DFT results

[r2SCAN] CoGa5Sc (P4/mmm): B0 = 105 GPa
[r2SCAN] AgGa3Pt12 (P4/mmm): Fermi-level density of states = 0.90 per eV per atom
[r2SCAN] AuCrGa2Rh4 (P4/mmm): Cr–Rh nearest-neighbor distance = 2.58 angstrom, Rh–Ga nearest-neighbor distance = 2.58 angstrom, Rh–Au nearest-neighbor distance = 2.75 angstrom
[r2SCAN] ScZnZr2 (I4/mmm): avg. Bader vol. (Sc) = 12.7 Å^3, avg. Bader vol. (Zr) = 24.1 Å^3, avg. Bader vol. (Zn) = 23.1 Å^3
[PET-OMAD-S (machine-learned potential)] GeIr3 (I4/mcm): C44 = 108.7 GPa, Poisson's ratio (Voigt–Reuss–Hill average) = 0.312, polycrystalline longitudinal sound velocity = 4.891 km/s, speed of sound (shear waves, polycrystal) = 2.555 km/s, Debye temperature ΘD from the average sound velocity = 352.2 K
[HSE06] CaCl6MoTl (P-31c): largest sphere-integrated Mo moment magnitude = 2.12 μB
[r2SCAN] Mo2S4V (C2/m): magnetic moment = 0.37 Bohr magnetons per atom
[r2SCAN] BaNaS3Sb (P21/c): B0 = 31 GPa
[r2SCAN+rVV10 shifted to the HSE06 gap] SrUBr6 (C2/c): refractive index in the long-wavelength limit = 1.75, high-frequency dielectric constant = 3.08, n at 589 nm = 1.79, long-wavelength refractive-index anisotropy = 0.028, double refraction for 589 nm light = 0.032, Abbe's number = 32
[r2SCAN] ZnSiN2 (I-42d): maximum phonon frequency = 1020 1/cm, highest zone-centre LO frequency = 1020 1/cm, average phonon frequency = 503 1/cm, Debye temp. (from avg. phonon frequency) = 964 K, width of the largest phonon bandgap = 46 1/cm, phonon zero-point energy EZP = 93.5 meV per atom
[r2SCAN] Ag4LaMg3 (R-3m): unscreened free-electron (Drude) plasma energy = 5.00 eV, minimum unscreened plasma energy over polarizations = 4.22 eV, lowest volume plasmon energy Ep = 9.49 eV, plasmonic figure of merit −ε′/ε″ at 633 nm = 0.81, solar absorptivity of the opaque material = 28 %, light transmittance τv of a 10 nm layer = 32 %
[r2SCAN] Cu2GeS2Se2Zn (Pmn21): max. thickness-shear k² = 0.1 %, maximum e31,f of a clamped film = 0.11 C/m², maximum piezoelectric energy-harvesting figure of merit (FOM) = 0.13 GPa
[r2SCAN with HSE06 band edges] β-Ga2O3, Nb_Ga, site 4i at 0.34 0 0.19 (remark: further charges may be stable): double donor level (2+/+) above Ev = 2.97 eV
[r2SCAN] La2Rh2Zn (P4/mbm): lightness (L*) = 80, color coordinate a* = -4, CIELAB yellow-blue coordinate b* = 4, CIELAB chroma C* = 6
[r2SCAN shifted to the HSE06 gap] Be2CsF6Na (C2/c): refractive index in the long-wavelength limit = 1.40, high-frequency dielectric constant = 1.96, n at 589 nm = 1.40, long-wavelength refractive-index anisotropy = 0.004, double refraction for 589 nm light = 0.004, Abbe's number = 110
[r2SCAN+rVV10] (20-21) As2Cd2Sr surface (P-3m1): surface energy = 0.74 J/m²
[r2SCAN] Al3Ca (R-3m): Al 3p orbital occupancy per atom = 2.4, occupied Al 3p band center relative to the Fermi level = -3.41 eV
[r2SCAN+rVV10] Br6CuScTl (C2): electron effective mass me* at 2° to [101] = 9.7 mₑ, electron effective mass along [010] = 10 mₑ, electron effective mass me* at 5° to [10−1] = 20 mₑ
[r2SCAN+rVV10] AgBaBiCa (F-43m), at 300 K: phonon frequency below which 50% of the heat is carried = 27 1/cm, phonon frequency below which 90% of the heat is carried = 99 1/cm
[r2SCAN] IMo3Te3 (R-3): heat of formation = -0.33 eV/atom
[r2SCAN] low quartz (O2Si), (C_O–Li_i) defect complex: binding energy for C_O⁻ + Li_i⁺ -> (C_O-Li_i)⁰ (positive if bound) = 1.69 eV, binding energy for C_O²⁻ + Li_i⁺ -> (C_O-Li_i)⁻ (positive if bound) = 3.05 eV
[r2SCAN] AlGaO8P2 (C2): largest linear electro-optic coefficient = 0.81 pm/V, (n³r)_max = 2.85 pm/V, maximum electro-optic figure of merit n³r/ε (ε along the field) = 0.66 pm/V
[r2SCAN] In2PdRh2Sc5 (P4/mbm): In 5s orbital occupancy per atom = 1.3, occupied In 5s band center relative to the Fermi level = -5.69 eV, In 5p orbital occupancy per atom = 2.5, occupied In 5p band center relative to the Fermi level = -2.40 eV
[r2SCAN] ZnO (P3m1): lowest Γ-point phonon frequency excluding acoustic modes (imaginary reported as negative) = 56.53 1/cm
[r2SCAN+rVV10] O14P4Sn3 (P-1): heat of formation = -2.14 eV/atom
[r2SCAN] Sr3Zn8 (Immm): spectral width of the hyperbolic regime = 0.00 eV, average interband ε₂ between 800 and 2500 nm = 38
[r2SCAN] B6Os8Y3 (Fmmm): Fermi-level density of states g(EF) in the presence of SOC = 0.57 per eV per atom, E_coh (SOC) = 6.99 eV/atom
[HSE06] CeH4Pu (P4/mmm): computed energy gap = 0.00 eV
[r2SCAN with HSE06 band edges] monoclinic Cu2S3Si (Cc), v_Cu, site 4a at 0 0.09 0, in the growth that favours it most: energy of defect formation with the Fermi level at the gap centre = -0.01 eV
[r2SCAN] CuLaO3 (R-3c): energy above hull (E_hull) = 0.0 meV per atom, atomization energy per atom = 5.54 eV/atom, mass per unit volume = 7.24 g/cc
[PET-OMat-S (machine-learned potential)] Ba2O6TaTl (Fm-3m), +0.8% uniaxial strain along [001]: lowest Γ-point phonon frequency excluding acoustic modes (imaginary reported as negative) = -96.20 1/cm
[PBEsol] AgAsLi2S4 (I-42m): lowest Γ-point phonon frequency excluding acoustic modes (imaginary reported as negative) = 48.79 1/cm, direction-averaged optical dielectric constant = 6.513, orientationally averaged refractive index in the long-wavelength limit = 2.552, birefringence n∥ − n⊥ relative to the optic axis = -0.217